Simulation summary

Calculations on O vacancy in anatase TiO2 (I41/amd) with HSE06 (remark: further charges may be stable) yield a (2+/+) double donor level below the conduction band of 0.02 eV and a (+/0) donor level below the conduction band of 0.00 eV.

With HSE06, we obtain for F_O in rutile stannic oxide (remark: further charges may be stable) a (+/0) donor level below the conduction band of 0.03 eV.